DFT results

TaCo4Al3 (I4/mmm) | r²SCAN | conventional cell volume 195.2 Å³ | number of formula units Z 2
Al2Ru3Si (Cmmm) | GGA-PBEsol | conventional cell volume (Z = 2) 153.7 Å³ | volume per atom 12.81 Å³